Computed values

Formula & Space group & System & Functional & Remark & Result \\
\hline
fergusonite YNbO4 & C2/c & Ti on Nb's site & r²SCAN with HSE06 band edges & further charges may be stable & FWHM at room temperature of the luminescence from electron capture by a centre of charge 0 0.67 eV \\
AgK2As3Se6 & P21/c & Sr replacing Ag (Sr(Ag)) & r²SCAN+rVV10 with HSE06 band edges & further charges may be stable & free-to-bound emission linewidth at room temperature (hole capture in charge state -1) 0.31 eV \\